First-principles data

SevenNet-l3i5 (machine-learned potential) gives Ti2PtIn (space group P4/mmm, #123) a softest optical mode frequency at q = 0 (negative if unstable) of 51.64 cm⁻¹.